Within PBEsol+DMFT, a (100) slab of orthorhombic Co1 P1 Te1 in Pmn2_1, orthorhombic (3.6 Å thick film) is found to have a Sommerfeld constant of 7.014 mJ/(mol K²). Within PBEsol+DMFT, orthorhombic Nb2PtNi intermetallic in Cmmm, orthorhombic is found to have a Sommerfeld constant of 7.456 mJ/(mol K²).